First-principles data

DFT-r2SCAN gives AlGeSbTe [P3m1] a cell volume V (4 atoms) of 128.0 Å³.

DFT-HSE06 predicts that monoclinic Pt₂SnO₆ (platinum tin oxide) [Pm] has a cell volume (Z = 2) of 228.6 Å³.

DFT-r2SCAN gives trigonal GaIn₂P₂Sb [P3m1] a cell volume of 161.2 Å³ and a number of atoms in the cell of 6.

r2SCAN+rVV10 predicts that Cd2Sb3I [C2/c] has a volume of the conventional unit cell (24 atoms) of 790.6 Å³.

DFT-r2SCAN gives rhombohedral MgPb₃S₂Se₂ [R3̄m] a unit cell volume (hexagonal axes, Z = 3) of 617.0 Å³.

DFT-PBEsol predicts that hexagonal NiCoIn intermetallic [P6₃/mmc] (remark: doubtful) has a unit cell volume of 80.19 Å³ and a number of formula units Z of 2.

DFT-PBEsol predicts that HfPtPd2 [P4/mmm] has a cell volume V (Z = 1) of 62.35 Å³.

r2SCAN+U predicts that tetragonal Ba₂Cr₂LaO₈Ta [P4/mmm] has a unit-cell volume (Z = 1) of 191.5 Å³.

PET-OMat-S+D3(BJ) (machine-learned potential) predicts that orthorhombic Cl₆NS₂Sb [Immm] has a unit cell volume of 508.5 Å³, a number of atoms in the cell of 20 and a volume per atom of 25.43 Å³.

DFT-PBE predicts that cubic PbGe (lead germanide) [F4̄3m] has a cell volume of 265.7 Å³ and a number of atoms in the cell of 8.

DFT-PBEsol predicts that orthorhombic RuFeNi₄ intermetallic [Pmmm] has a unit-cell volume (6 atoms) of 66.23 Å³.

DFT-PBE gives hexagonal NiS a unit-cell volume (4 atoms) of 53.50 Å³ and a volume per atom of 13.37 Å³.